First-principles data

Formula, Space group, Theory, Remark, Result
AgFe2Cl6, C2, r2SCAN+U+rVV10, the magnetic order is undecided, net moment per formula unit 1.00 μB
RhTe8, P-1, r2SCAN+rVV10, -, net moment 0.00 μB/formula unit
Zn2AgF6, P4_2/mnm, r2SCAN, -, net magnetic moment 0.00 μB/formula unit
BiYBa, I4/mmm, r2SCAN+rVV10, -, total spin moment 1.0 μB per formula unit
Pb2Sb2O7, P3_121, r2SCAN, -, magnetic moment per formula unit 0.00 μB
rhombohedral TiBaO3, -, r2SCAN+rVV10, -, total spin moment 0.00 μB/formula unit
Fe2GeI8, C2/m, r2SCAN+U+rVV10, -, net moment per formula unit 0.00 μB
Ta3Re3SiB2, P-62m, r2SCAN, -, net moment per formula unit 0.00 μB
Ru2LaP2, I4/mmm, r2SCAN, -, total spin moment 0.00 μB per formula unit
Al2Co5Ir, Amm2, PBEsol, another spin order may be lower, net magnetisation 6.99 μB per formula unit
Rh2LiAs, Fm-3m, r2SCAN, -, net moment 0.00 μB/formula unit
RhRuGd3, P6_3/m, PBE+U, another spin order may be lower, net moment 21.93 μB/formula unit
PrSr2SbO6, P2_1/c, r2SCAN, 4f moments left out, magnetic moment 0.00 μB/formula unit
AlGa2Fe, P-42_1m, r2SCAN, -, magnetic moment 0.00 μB per formula unit
Gd8Si4O19, P1, r2SCAN, the magnetic order is undecided, magnetic moment per formula unit 7.00 μB
AlFe2ScO6, P4/mmm, optPBE-vdW, another spin order may be lower, total spin moment 5.03 μB per formula unit